Formula	Symmetry	System	Functional	Remark	Zero phonon line (hole capture at charge 0) [eV]	Relaxation energy (hole capture at charge 0) [eV]	Mean phonon energy (hole capture at charge 0) [meV]	Lower bound on the Huang Rhys factor (hole capture at charge 0)	Classical barrier to nonradiative capture (hole capture at charge 0) [eV]	Emission peak if radiative (hole capture at charge 0) [eV]
CaF6Sn	Fm-3m, No. 225	Sn(Ca) defect	r²SCAN with HSE06 band edges	further charges may be stable	4.25	1.70	56	30.1	0.95	2.55